Computed values

Task: estimate the r²SCAN result for ZnCo2Cr in P4/mmm.
Answer: main component V_zz of the EFG tensor at Cr -1.99 ×10²¹ V/m², Cr quadrupolar asymmetry parameter η_Q 0.18, magnitude of C_Q(Cr) 7.23 MHz, highest Cr NQR frequency 3.64 MHz, main component V_zz of the EFG tensor at Co 2.41 ×10²¹ V/m² and Co quadrupolar asymmetry parameter η_Q 0.05

Task: estimate the r²SCAN result for RhZr5Sb3 in P63/mcm.
Answer: main component V_zz of the EFG tensor at Rh -7.96 ×10²¹ V/m², Rh quadrupolar asymmetry parameter η_Q 0.00, main component V_zz of the EFG tensor at Sb 5.47 ×10²¹ V/m², Sb quadrupolar asymmetry parameter η_Q 0.13, magnitude of C_Q(Sb) 71.8 MHz and highest Sb NQR frequency 21.5 MHz

Q: What does r²SCAN give for Mo2Y2Ge2C in C2/m?
A: The main component V_zz of the EFG tensor at Y is 2.43 ×10²¹ V/m², the Y quadrupolar asymmetry parameter η_Q is 0.13, the main component V_zz of the EFG tensor at Mo is -10.9 ×10²¹ V/m², the Mo quadrupolar asymmetry parameter η_Q is 0.32, the magnitude of C_Q(Mo) is 5.78 MHz and the highest Mo NQR frequency is 1.70 MHz.

Q: What does r²SCAN give for Hf4C2BiTe in P-6m2?
A: The main component V_zz of the EFG tensor at C is 0.11 ×10²¹ V/m², the C quadrupolar asymmetry parameter η_Q is 0.00, the main component V_zz of the EFG tensor at Bi is -40.7 ×10²¹ V/m², the Bi quadrupolar asymmetry parameter η_Q is 0.00, the magnitude of C_Q(Bi) is 415 MHz and the highest Bi NQR frequency is 69.2 MHz.

Q: What does r²SCAN give for Sn2Pd2Y in P4/nmm?
A: The main component V_zz of the EFG tensor at Y is 2.55 ×10²¹ V/m² and the Y quadrupolar asymmetry parameter η_Q is 0.00.

Task: estimate the r²SCAN result for Pd2Sc3Ge4 in C2/m.
Answer: main component V_zz of the EFG tensor at Pd 1.63 ×10²¹ V/m², Pd quadrupolar asymmetry parameter η_Q 0.76, magnitude of C_Q(Pd) 26.0 MHz and highest Pd NQR frequency 7.16 MHz

Q: What does r2SCAN+rVV10 give for ScRbGeCl6 in P312?
A: The main component V_zz of the EFG tensor at Rb is -1.91 ×10²¹ V/m², the Rb quadrupolar asymmetry parameter η_Q is 0.00, the magnitude of C_Q(Rb) is 6.16 MHz, the highest Rb NQR frequency is 3.08 MHz, the main component V_zz of the EFG tensor at Sc is -0.16 ×10²¹ V/m² and the Sc quadrupolar asymmetry parameter η_Q is 0.00.

Task: estimate the r²SCAN result for Ti3NbMn8 in P3m1.
Answer: main component V_zz of the EFG tensor at Nb -2.73 ×10²¹ V/m², Nb quadrupolar asymmetry parameter η_Q 0.01, magnitude of C_Q(Nb) 21.1 MHz and highest Nb NQR frequency 3.52 MHz

Q: What does r²SCAN give for ThBi2Ba3O9 in P-3m1?
A: The main component V_zz of the EFG tensor at Bi is -2.65 ×10²¹ V/m², the Bi quadrupolar asymmetry parameter η_Q is 0.00, the magnitude of C_Q(Bi) is 27.0 MHz, the highest Bi NQR frequency is 4.50 MHz, the main component V_zz of the EFG tensor at Th is -6.70 ×10²¹ V/m² and the Th quadrupolar asymmetry parameter η_Q is 0.00.

Task: estimate the r²SCAN result for ThNa3F7 in Cm.
Answer: main component V_zz of the EFG tensor at Th 23.1 ×10²¹ V/m², Th quadrupolar asymmetry parameter η_Q 0.02, magnitude of C_Q(Th) 1738 MHz and highest Th NQR frequency 521 MHz

Task: estimate the r²SCAN result for AgSbF6 in P-31c.
Answer: main component V_zz of the EFG tensor at Ag -2.28 ×10²¹ V/m², Ag quadrupolar asymmetry parameter η_Q 0.00, main component V_zz of the EFG tensor at Sb -1.01 ×10²¹ V/m², Sb quadrupolar asymmetry parameter η_Q 0.00, magnitude of C_Q(Sb) 13.3 MHz and highest Sb NQR frequency 3.98 MHz

Task: estimate the r²SCAN result for SnGa5Ca2 in Cmcm.
Answer: main component V_zz of the EFG tensor at Sn -11.8 ×10²¹ V/m² and Sn quadrupolar asymmetry parameter η_Q 0.07

Task: estimate the r2SCAN+rVV10 result for Ba3SiF in C2/m.
Answer: main component V_zz of the EFG tensor at Si 4.50 ×10²¹ V/m², Si quadrupolar asymmetry parameter η_Q 0.52, main component V_zz of the EFG tensor at F -0.92 ×10²¹ V/m² and F quadrupolar asymmetry parameter η_Q 0.16

Q: What does r²SCAN give for V5TiC3 in C2/m?
A: The main component V_zz of the EFG tensor at Ti is 7.80 ×10²¹ V/m², the Ti quadrupolar asymmetry parameter η_Q is 0.89, the magnitude of C_Q(Ti) is 46.6 MHz and the highest Ti NQR frequency is 9.14 MHz.

Q: What does r²SCAN give for NaRb4F6 in R-3c?
A: The main component V_zz of the EFG tensor at Na is -0.06 ×10²¹ V/m², the Na quadrupolar asymmetry parameter η_Q is 0.00, the magnitude of C_Q(Na) is 0.150 MHz, the highest Na NQR frequency is 0.075 MHz, the main component V_zz of the EFG tensor at F is 7.12 ×10²¹ V/m² and the F quadrupolar asymmetry parameter η_Q is 0.08.

Q: What does r²SCAN give for Ni5Mn in Cmmm?
A: The main component V_zz of the EFG tensor at Mn is 0.43 ×10²¹ V/m², the Mn quadrupolar asymmetry parameter η_Q is 0.10, the magnitude of C_Q(Mn) is 3.40 MHz and the highest Mn NQR frequency is 1.02 MHz.

Task: estimate the r²SCAN result for Mg4Cu5Zn in P4/mmm.
Answer: main component V_zz of the EFG tensor at Zn -0.03 ×10²¹ V/m²

Task: estimate the r²SCAN result for InNi8Zr3 in R3m.
Answer: main component V_zz of the EFG tensor at In 1.08 ×10²¹ V/m², In quadrupolar asymmetry parameter η_Q 0.00, magnitude of C_Q(In) 20.2 MHz and highest In NQR frequency 3.37 MHz

Task: estimate the r2SCAN+U result for LiV2(PO4)3 in P21/c.
Answer: main component V_zz of the EFG tensor at Li -0.142 ×10²¹ V/m², Li quadrupolar asymmetry parameter η_Q 0.54, magnitude of C_Q(Li) 0.138 MHz and highest Li NQR frequency 0.072 MHz

Q: What does r²SCAN give for V2NiTe4 in C2/m?
A: The main component V_zz of the EFG tensor at Ni is -2.43 ×10²¹ V/m², the Ni quadrupolar asymmetry parameter η_Q is 0.48, the magnitude of C_Q(Ni) is 9.53 MHz, the highest Ni NQR frequency is 4.94 MHz, the main component V_zz of the EFG tensor at V is 1.64 ×10²¹ V/m² and the V quadrupolar asymmetry parameter η_Q is 0.29.

Q: What does r²SCAN give for MoWBiNaO8 in I-4?
A: The main component V_zz of the EFG tensor at Na is -0.38 ×10²¹ V/m², the Na quadrupolar asymmetry parameter η_Q is 0.00, the magnitude of C_Q(Na) is 0.952 MHz, the highest Na NQR frequency is 0.476 MHz, the main component V_zz of the EFG tensor at Bi is -1.41 ×10²¹ V/m² and the Bi quadrupolar asymmetry parameter η_Q is 0.00.

Task: estimate the r²SCAN result for CsK2C2O6 in C2/m.
Answer: main component V_zz of the EFG tensor at Cs -15.6 ×10²¹ V/m², Cs quadrupolar asymmetry parameter η_Q 0.59, magnitude of C_Q(Cs) 1.29 MHz, highest Cs NQR frequency 0.266 MHz, main component V_zz of the EFG tensor at K 1.76 ×10²¹ V/m² and K quadrupolar asymmetry parameter η_Q 0.19

Task: estimate the r²SCAN result for YPtCuGa2 in P4/nmm.
Answer: main component V_zz of the EFG tensor at Y 5.73 ×10²¹ V/m², Y quadrupolar asymmetry parameter η_Q 0.00, main component V_zz of the EFG tensor at Cu 0.36 ×10²¹ V/m², Cu quadrupolar asymmetry parameter η_Q 0.00, magnitude of C_Q(Cu) 1.92 MHz and highest Cu NQR frequency 0.962 MHz

Q: What does r²SCAN give for FeNi3Te4 in P-43m?
A: The main component V_zz of the EFG tensor at Ni is -1.22 ×10²¹ V/m², the Ni quadrupolar asymmetry parameter η_Q is 0.00, the magnitude of C_Q(Ni) is 4.78 MHz, the highest Ni NQR frequency is 2.39 MHz, the main component V_zz of the EFG tensor at Fe is -0.21 ×10²¹ V/m² and the Fe quadrupolar asymmetry parameter η_Q is 0.00.